Calculated properties

- BaGd2Sc2O7 [P4_2/mnm], T = 600 K: DFT-r2SCAN frequency below which heat is carried in 100 nm grains (50%) 54 cm-1, frequency below which heat is carried in 100 nm grains (90%) 309 cm-1
- ZnTiAs2O6 [Cm]: DFT-r2SCAN (remark: without LO-TO splitting) highest zone-center phonon frequency 809 cm-1
- La3YFe4O12 [Pm]: r2SCAN+U and HSE06 highest polar longitudinal frequency 663 cm-1
- La3AlCrTe7 [P6_3]: DFT-HSE06 calculated band gap 0.0 eV
- Cu3PdSbSe5 [P1]: r2SCAN+rVV10 formation energy -0.2 eV/atom
- Ti3O (10-10) (P-31c) deposited on TaN (100) (Fm-3m): r2SCAN+rVV10 work of separation 3.13 J/m², shortest distance across 2.01 Å, contact potential 0.144 eV
- Sr4Cu2O7 [P21/c], Ni on Cu's site: r2SCAN with HSE06 band edges unpaired electrons (charge 0) 1
- Ti5Mo3Fe11 [P-6m2], double counting: fixed, bands: pbesol, kelvin: 600: PBEsol+DMFT at 600 K with a fixed double counting, paramagnetic paramagnet's gap by DMFT 0.0 eV, mass enhancement by DMFT 1.90, electronic heat capacity coefficient γ by DMFT, per formula unit 175.4 mJ/(mol K²), paramagnet's largest lasting local moment along one axis by DMFT 0.85 μB, largest instantaneous local moment along one axis by DMFT 1.99 μB